Calculated properties

| Formula | Space group | Theory | Result |
|---|---|---|---|
| V2CrCoIr2Al2 | P-4m2 | r²SCAN | energy above hull 13 meV/atom; cohesive energy 5.50 eV/atom; states at Fermi level 0.37 per eV per atom; unenhanced Sommerfeld coefficient 7.04 mJ/(mol K²); density 10.32 g/cm³; formation energy with spin-orbit coupling -0.623 eV/atom |
| Mo5Mn | Cmmm | r²SCAN | energy above hull 67 meV/atom; cohesive energy 5.16 eV/atom; states at Fermi level 0.60 per eV per atom; unenhanced Sommerfeld coefficient 8.52 mJ/(mol K²); density 9.70 g/cm³ |